r2SCAN+rVV10 predicts that orthorhombic ZrSi2(010) on a cubic Cu3VS4(100) substrate (remark: this method failed a lab check: work of separation) has an interfacial work of separation of 1.68 J m-2.
PBEsol gives CuRh4Mo [I422, No. 97] a 589 nm reflectivity of 62.95 % and a k at 193 nm of 2.355.
r2SCAN+U gives SnIn2NiO6 [R3, No. 146] (T = 600 K) a frequency below which phonons contribute 50% of κL in 100 nm grains of 78 1/cm and a frequency below which phonons contribute 90% of κL in 100 nm grains of 201 1/cm.
r2SCAN+U predicts that V2O3F3 [P1, No. 1] has a net spin moment of 0.00 μ_B/atom.
r2SCAN shifted to the HSE06 gap predicts that PdSrBaO3 [Imm2, No. 44] has a na(589 nm) of 2.10, a real part of the refractive index for E ∥ b at 589 nm of 2.45 and a real part of the refractive index for E ∥ c at 589 nm of 2.36.
r²SCAN predicts that the (116) facet of In2CuPS2 [I-4m2, No. 119] (outermost layer InS, subsurface CuP) has a half the trace of the surface stress tensor (tensile positive) of 0.2 N/m.
r2SCAN+rVV10 gives Ca2MgBiSb [Cmc21] a shear modulus G of 24.5 GPa, a modulus of elasticity in tension of 60.1 GPa, a Poisson's ratio of 0.23, a ρ of 4.81 g cm⁻³, a bulk modulus of 33.7 GPa and a universal elastic anisotropy index of 0.81.
optB88-vdW gives ZnCaGe [P63/mmc, No. 194] a density of states N(E) averaged over approximately EF ± 0.2 eV of 0.197 states/eV per atom.
r2SCAN+rVV10 gives K4P2S6 [P21/c, No. 14] an energy above the convex hull of 0.0 meV/atom, an energy of cohesion of 3.56 eV per atom and a ρ of 2.11 g cm⁻³.
PBEsol+DMFT predicts that orthorhombic CuSrO2 (P = 10 GPa) has a maximum long-time d-shell magnetic moment in the paramagnetic phase of 0.785 μB and a largest instantaneous d-shell magnetic moment of 0.918 μB.
r²SCAN gives Sr3Au3Zn2 [Cmcm] a shortest Au–Zn distance of 2.64 Å, a shortest Sr–Au distance of 3.22 Å and a shortest Sr–Zn distance of 3.24 Å.
MACE-MPA-0 (machine-learned potential) gives D022 Ni3W a lowest ω_opt(Γ) (< 0 if imaginary) of 143.3 1/cm.
r2SCAN+rVV10 predicts that CrBiS3 [P21/m, No. 11] has a saturation magnetization of 0.32 T.
r2SCAN+rVV10 gives SnCa2Te4 [Pnma, No. 62] a principal component of the electric field gradient at the tin site of -1.36 ×10²¹ V/m² and an asymmetry parameter η of the Sn EFG tensor of 0.19.
HSE06 predicts that the complex formed by Si on the N site and Si on the N site in β-Si3N4 has a (0/+2) thermodynamic transition level above the valence band edge of 1.20 eV, a (0/+2) thermodynamic transition level below the conduction band edge of 4.58 eV, a (-2/0) thermodynamic transition level above the valence band edge of 4.97 eV and a (-2/0) thermodynamic transition level below the conduction band edge of 0.81 eV.
r²SCAN gives In5Rh6Ta [Cmmm, No. 65] an electronic density of states N(EF) with SO coupling of 0.35 per eV per atom.